With LDA, we obtain for PdAgO<sub>2</sub> (#47) (+2% biaxial strain in (001), no Poisson relaxation) a theoretical energy gap of 0.00 eV.

With HSE06, we obtain for WMoTeS<sub>2</sub>Se (#6) a theoretical energy gap of 1.29 eV.

Calculations on interstitial hydrogen (H<sub>i</sub>) in Ca<sub>4</sub>Sn<sub>3</sub>Te<sub>7</sub> (#166) with r2SCAN+rVV10, against HSE06's band edges yield a donor ionization energy ΔE<sub>D</sub> from the conduction band edge of 1.28 eV, an acceptor transition level relative to the valence band maximum of 0.31 eV, a trap depth of the deepest defect level, relative to the nearest band edge of 0.31 eV and a defect formation energy of interstitial hydrogen in the +1 charge state for E<sub>F</sub> at the top of the valence band of 1.66 eV.

Calculations on ScIrGe (#189) with r2SCAN yield a bare intraband plasma frequency ħω_p of 4.31 eV, a smallest eigenvalue of the unscreened plasma frequency tensor of 1.83 eV, a lowest-energy plasmon of 20.22 eV, a solar absorptance α<sub>s</sub> (opaque) of 47 %, a daylight transmittance of a 10 nm film of 35 % and a hyperbolic spectral bandwidth Δ(ħω) of 0.25 eV.

Calculations on Y<sub>4</sub>GeAs<sub>2</sub> (#122) with r2SCAN yield a V<sub>zz</sub>(Y) of 1.58 ×10²¹ V/m², a η<sub>Q</sub>(Y) of 0.97, a V<sub>zz</sub>(Ge) of 5.26 ×10²¹ V/m², a η<sub>Q</sub>(Ge) of 0.00, an absolute value of the nuclear quadrupole coupling constant of germanium of 24.9 MHz and a highest zero-field quadrupole resonance frequency of the Ge nuclei of 4.15 MHz.

With r2SCAN+rVV10, we obtain for Co<sub>2</sub>Si(100) [Pnma] on Bi<sub>2</sub>O<sub>2</sub>Se(112) [I4/mmm] a minimum interfacial distance of 1.88 Å.

With r2SCAN with HSE06 band edges, we obtain for chlorine on the oxygen site (ClO) in Ag<sub>10</sub>Si<sub>4</sub>O<sub>13</sub> (#2) (Wyckoff 2i, x = 0.18, y = 0.12, z = 0.22, at equilibrium with the decomposition phases) (remark: further charges may be stable) a defect formation energy ΔH<sub>D</sub>,q (q = +1, E<sub>F</sub> = E<sub>V</sub>) of 1.26 eV and a defect formation energy ΔH<sub>D</sub>,q (q = 0, E<sub>F</sub> = E<sub>V</sub>) of 2.84 eV.

Calculations on Mg<sub>2</sub>Rh<sub>2</sub>Al (#127) with r2SCAN yield a 400–700 nm absorption cross section per volume of a sphere in water in the small-particle limit of 19 μm²/μm³ and a 700–1350 nm absorption cross section per volume of a sphere in water in the small-particle limit of 3.5 μm²/μm³.

Calculations on CaCd2Sb2 (P-3m1) with PET-OMAD-S (machine-learned potential) yield a bulk modulus B<sub>0</sub> of 44 GPa.

Calculations on a vanadium-on-zinc antisite defect in Zn<sub>2</sub>VN<sub>3</sub> (#36) (chemical potentials set by the host's decomposition products) with r2SCAN with HSE06 band edges (remark: further charges may be stable) yield a formation energy (E<sub>F</sub> = E<sub>g</sub>/2) of 0.28 eV.

With r2SCAN, we obtain for AgCu2PSe4 (I-42m) a Fröhlich coupling constant α for electrons of 0.095, a polaron binding energy E<sub>pol</sub> (electron) of 2.1 meV, an electron effective mass including polaronic renormalisation of 0.096 m₀, a hole polaron coupling constant (Froehlich alpha) of 0.184, an E<sub>b</sub> (hole polaron) of 4.1 meV and a mean longitudinal optical phonon energy of 23 meV.

With r2SCAN with HSE06 band edges, we obtain for a titanium monovacancy (VTi) in Zr<sub>5</sub>Ti<sub>7</sub>O<sub>24</sub> (#7) (2a site (0.35, 0.08, 0.75), most favorable growth conditions for the defect) a defect formation energy ΔH<sub>D</sub>,q (q = -3, E<sub>F</sub> = E<sub>V</sub>) of 11.82 eV and a defect formation energy ΔH<sub>D</sub>,q (q = -4, E<sub>F</sub> = E<sub>V</sub>) of 13.27 eV.

Calculations on BiFePtO<sub>6</sub> (#163) with r2SCAN+U yield a d ln M/d ln V of -0.05 and a hydrostatic bulk modulus of 137 GPa.

With r2SCAN, we obtain for Cu<sub>3</sub>CrS<sub>4</sub> (#121) a magnetic polarization J of 0.083 T and a DOS spin polarization at E<sub>F</sub> of 93 %.

Calculations on C13H32Br2N2O2 (P1) with r2SCAN+rVV10 yield an average QTAIM charge of C of 0.14 e, an average QTAIM charge of H of 0.13 e, an average QTAIM charge of O of -1.25 e, an average QTAIM charge of N of -1.01 e and an average QTAIM charge of Br of -0.75 e.

Calculations on Cs<sub>2</sub>UO<sub>4</sub> (#139) with PBE0+SOC yield a theoretical smallest direct gap of 4.250 eV.

With r2SCAN+rVV10, we obtain for SiO<sub>2</sub>(110) [I-42d] on AlInN<sub>2</sub>(010) [Pmc2<sub>1</sub>] [wurtzite (10-10)] a minimum interfacial distance of 1.70 Å.

Calculations on the (120) surface of In<sub>4</sub>GaSbAs<sub>4</sub> (#82) with r2SCAN yield an E<sub>vac</sub> − E<sub>VBM</sub> of 5.00 eV.

With r2SCAN + spin-orbit coupling, we obtain for Ba<sub>2</sub>SrCaSb<sub>2</sub>O (#71) (remark: The undoped crystal's own electrons and holes change the coefficient by 10 μV/K or more up to 10¹⁹ per cm³ at 900 K, and the second set's often at heavier doping and lower temperature too. Those values hang on the gap, and on giving electrons and holes the same relaxation time. r2SCAN usually makes a gap too narrow. HSE06 gives these bands a gap of 0.76 eV) a S<sub>c</sub> (undoped, 300 K) of -520 μV K⁻¹, a S<sub>c</sub> (undoped, 600 K) of -411 μV K⁻¹ and a S<sub>c</sub> (undoped, 900 K) of -333 μV K⁻¹.

With PBEsol, we obtain for LaInO<sub>3</sub> (#194) ((0001) plane strained biaxially by -1.2%) a lowest zone-centre optic mode frequency (negative when imaginary) of 67.73 cm⁻¹.

With r2SCAN with HSE06 band edges, we obtain for interstitial Li in Sc2(CN2)3 (R-3c) (in equilibrium with the phases into which the crystal would decompose) (remark: further charges may be stable) a defect formation energy ΔH<sub>D</sub>,q (q = +1, E<sub>F</sub> = E<sub>V</sub>) of -2.39 eV and a defect formation energy ΔH<sub>D</sub>,q (q = 0, E<sub>F</sub> = E<sub>V</sub>) of 1.67 eV.

In experiments on LaAl2 (Fd-3m), the C11 is 144 GPa. With RPBE, we obtain for cubic Laves phase LaAl<sub>2</sub> an isotropic shear modulus of 44.7 GPa, a polycrystalline Young's modulus E of 109 GPa, a ν<sub>iso</sub> of 0.215, a c<sub>11</sub> of 132 GPa, a c<sub>12</sub> of 29.0 GPa and a c<sub>13</sub> of 29.0 GPa.

With r2SCAN, we obtain for Ba<sub>6</sub>Ca<sub>6</sub>Mg(CO<sub>3</sub>)<sub>13</sub> (#146) a formation energy per atom of -2.43 eV/atom.

With HSE06, we obtain for the (100) surface of Sc<sub>4</sub>TiN<sub>4</sub> (#87) (13.9 Å slab) a WF of 2.16 eV.